Simulation summary

PBE run on Sn [Pm-3m] finished: volume of the unit cell (1 atom) = 29.23 Å³
PBEsol run on Cr2Pt6B [Fm-3m] finished: unit cell volume = 509.9 Å³, number of formula units Z = 4
r²SCAN run on As2NaSn2 [R-3m] finished: unit cell volume (hexagonal axes, 15 atoms) = 388.4 Å³
HSEsol run on Br12Sr7 [R-3] finished: cell volume (hexagonal axes, 57 atoms) = 2355 Å³